First-principles data

HSE run on Al4Ir6TaV (#139), +2.4% uniaxial strain along [001] (remark: without LO-TO splitting) finished: highest Γ-point phonon frequency = 397 1/cm
MACE-MPA-0 (machine-learned potential) run on Mg6O8W (#225) (remark: without LO-TO splitting) finished: highest Γ-point phonon frequency = 599 1/cm
HSE run on ZrCu2Ga (Fm-3m) (remark: without LO-TO splitting) finished: highest Γ-point phonon frequency = 215 1/cm
r²SCAN+rVV10 run on C6H8AgIN2 (#2) (remark: without LO-TO splitting) finished: highest Γ-point phonon frequency = 3501 1/cm